Calculated properties

GFN1-xTB (tight binding) gives Ga₄As₃Bi (P-43m) a unit-cell volume of 218.6 Å³ and a number of formula units Z of 1.

optB88-vdW predicts that HfVSe2Te2 (P-6m2) has a unit-cell volume (6 atoms) of 153.0 Å³ and a volume per atom of 25.50 Å³.

r2SCAN gives MnAlSb2O6 (P1) a unit cell volume (10 atoms) of 152.7 Å³.

r²SCAN+rVV10 gives Mg3WP4 (P-1) a volume of the conventional unit cell of 1185 Å³ and a number of atoms in the cell of 64.

r2SCAN predicts that MgZrNi (Cmcm) has a volume of the unit cell (12 atoms) of 222.2 Å³ and a volume per atom of 18.52 Å³.

PBE predicts that the ruthenium cobalt nickel silicide Ru₂CoNiSi₈ (P2/m) has a unit cell volume of 170.5 Å³ and a number of formula units Z of 1.

rev-vdW-DF2 gives ScF3 (P-3m1) a cell volume of 48.28 Å³ and a number of atoms in the cell of 4.

SCAN predicts that SrMg2InGe (I4mm) has a unit cell volume (Z = 2) of 251.9 Å³.

r2SCAN gives ScIrSb (F-43m) a volume of the conventional unit cell of 251.2 Å³ and a number of atoms in the cell of 12.

PBEsol gives the strontium yttrium molybdenum oxide Sr₃Y₂MoO₉ (P-3m1) a unit cell volume of 219.9 Å³ and a number of formula units Z of 1.

HISS gives Ag₇Cu intermetallic (C2/m) a conventional cell volume of 273.4 Å³, a number of formula units Z of 2 and a volume per atom of 17.09 Å³.

PBE predicts that TiO₂ (titania) (P6₂22) has a volume of the unit cell of 180.8 Å³ and a number of atoms in the cell of 9.

r²SCANh predicts that the strontium magnesium nickel phosphide Sr₇Mg₁₆NiP₁₆ (Cm) has a unit cell volume of 1831 Å³ and a number of atoms in the cell of 80.

r2SCAN predicts that CdMgYKSe₂S₂ (R3m) has a volume of the conventional unit cell (hexagonal axes, 24 atoms) of 642.2 Å³.

r²SCAN+U gives CoRb₂Te₃O₁₂ (Pmna) a volume of the unit cell of 497.2 Å³ and a number of atoms in the cell of 36.

PET-OMat-S (machine-learned potential) predicts that the yttrium indium nitride Y₃InN (Pm-3m) has a unit-cell volume of 111.9 Å³, a number of atoms in the cell of 5 and a volume per atom of 22.38 Å³.

r2SCAN predicts that Pt₁₃Cu₂Zn₅ intermetallic (P2/m) has a cell volume V of 288.6 Å³ and a number of atoms in the cell of 20.

r2SCAN predicts that Ta₁₂B₂N₅ (Cm) has a unit cell volume (Z = 6) of 1474 Å³ and a volume per atom of 12.93 Å³.

MACE-MPA-0 (machine-learned potential) gives PdCu₄In intermetallic (F-43m) a unit-cell volume (Z = 4) of 336.3 Å³ and a volume per atom of 14.01 Å³.

r²SCAN+rVV10 predicts that BaNiPuSe3 (Cmcm) has a conventional cell volume of 607.0 Å³ and a number of atoms in the cell of 24.

r2SCAN gives Mg6CrO7 (C2/m) a unit cell volume of 265.7 Å³ and a number of formula units Z of 2.

r2SCAN gives Sc₄Ni₂RuGa intermetallic (R-3m) a cell volume V (hexagonal axes) of 399.1 Å³, a number of formula units Z of 3 and a volume per atom of 16.63 Å³.

r²SCANh+SOC predicts that the rubidium cesium zinc phosphide RbCsZn₂P₂ (P-3m1) has a unit cell volume of 163.2 Å³, a number of atoms in the cell of 6 and a volume per atom of 27.20 Å³.

PBEsol predicts that AlMo₂Sc₂C₂Cl (P6₃/mmc) has a unit cell volume of 221.1 Å³ and a number of atoms in the cell of 16.